Simulation summary

Compound & Space group & Functional & Remark & Result \\
\hline
HfWCo intermetallic & #69 & PBEsol & - & cell volume V (Z = 8) 363.1 Å³; volume per atom 15.13 Å³ \\
Bi$_3$O$_4$Cl & #15 & RPBE & - & volume of the unit cell 689.9 Å³; number of atoms in the cell 32 \\
CsSe$_4$S$_5$ & #1 & r²SCAN+rVV10 & - & volume of the conventional unit cell 593.8 Å³; number of atoms in the cell 20; volume per atom 29.69 Å³ \\
Cu2B2SeS3 & C2 & r2SCAN & - & conventional cell volume 235.4 Å³; number of formula units Z 2 \\
magnesium sulfide MgS$_2$ & #166 & PET-OMAD-S (machine-learned potential) & - & cell volume V (hexagonal axes, 9 atoms) 181.6 Å³; volume per atom 20.18 Å³ \\
Mg$_3$Pt$_4$In intermetallic & #139 & r2SCAN & - & unit cell volume 255.7 Å³; number of atoms in the cell 16 \\
chalcopyrite lithium gallium ditelluride & - & PBE & - & conventional cell volume 491.7 Å³; number of atoms in the cell 16 \\
Sn$_2$Pb$_2$Se$_3$Te & #123 & PBEsol & - & unit cell volume 230.4 Å³; number of formula units Z 1 \\
yttrium chromate(V) (YCrO$_4$) & #141 & B3LYP & - & unit cell volume (Z = 4) 322.3 Å³ \\
strontium lead titanium oxide SrPbTi$_2$O$_6$ & #123 & RPBE & - & unit cell volume (Z = 1) 126.8 Å³; volume per atom 12.68 Å³ \\
EuFe2P2 & I4/mmm & PBEsol & - & volume of the conventional unit cell (10 atoms) 142.6 Å³ \\
Na$_3$Sc$_2$AlSb$_3$H$_3$ & #146 & HISS+SOC & - & unit cell volume (hexagonal axes) 805.0 Å³; number of atoms in the cell 36 \\
InGaAl4Sb4P2 & Cm & MACE-MPA-0+D3(BJ) (machine-learned potential) & - & unit cell volume 636.0 Å³; number of atoms in the cell 24 \\
sodium chlorate (NaClO$_3$) & #198 & r²SCAN+D3 & - & conventional cell volume 273.2 Å³; number of formula units Z 4 \\
Ca3Ta4Nb2O12 & Pmm2 & r2SCAN & - & unit cell volume (42 atoms) 525.8 Å³ \\
Cd2Hg3STe4 & Cm & LDA & - & unit cell volume 638.4 Å³; number of formula units Z 2 \\
Hg$_3$ZnSTe$_3$ & #38 & PBEsol & - & unit cell volume 486.1 Å³; number of formula units Z 2; volume per atom 30.38 Å³ \\
zirconium iron germanide Zr$_4$Fe$_7$Ge$_6$ & #229 & PBEsol & doubtful & unit cell volume (34 atoms) 477.3 Å³ \\
ordered Ta$_{0.5}$Nb$_{1.5}$Au$_3$ & #38 & PET-OMAD-S (machine-learned potential) & - & volume of the conventional unit cell (20 atoms) 338.9 Å³; volume per atom 16.94 Å³ \\
MgY2Ge2 & P4/mbm & PBE & - & unit cell volume (Z = 2) 225.1 Å³ \\
potassium sodium lithium selenide KNaLi$_2$Se$_2$ & #99 & PBEsol & - & unit cell volume 132.3 Å³; number of formula units Z 1 \\
Ag4SbTe & P4/mmm & r2SCAN & - & unit cell volume (6 atoms) 142.9 Å³ \\
CdAl2S4 & I-42m & r²SCAN+rVV10 & - & conventional cell volume (14 atoms) 308.4 Å³; volume per atom 22.03 Å³ \\
MgAl2S4 & R-3m & r²SCAN+D3(BJ) & - & unit-cell volume (hexagonal axes, Z = 3) 428.1 Å³ \\
Bi$_2$In$_2$S$_5$O & #1 & r²SCAN+SOC & - & unit-cell volume 235.1 Å³; number of atoms in the cell 10 \\
MgAg$_4$Al$_2$ intermetallic & #166 & EAM (force field) & doubtful: it relaxed to a cell whose proportions differ from the given one's by over 8% & cell volume V (hexagonal axes) 383.3 Å³; number of atoms in the cell 21 \\
scandium hafnium nitride ScHf$_5$N$_8$ & #12 & r2SCAN & - & conventional cell volume (28 atoms) 367.6 Å³ \\
InI & Cmcm & PBE & - & unit cell volume (Z = 4) 313.4 Å³; volume per atom 39.17 Å³ \\
AgGaSeTe & #24 & PET-OMat-S (machine-learned potential) & - & unit cell volume 459.2 Å³; number of atoms in the cell 16 \\
barium lanthanum selenide Ba$_2$La$_2$Se$_5$ & #64 & r²SCAN+rVV10 & - & conventional cell volume (Z = 4) 1086 Å³ \\
Ra$_8$Sn$_3$Bi intermetallic & #221 & r2SCAN & - & volume of the conventional unit cell 648.0 Å³; number of atoms in the cell 12 \\
La3Pt4Sn4 & Immm & r2SCAN & - & cell volume 543.0 Å³; number of atoms in the cell 22 \\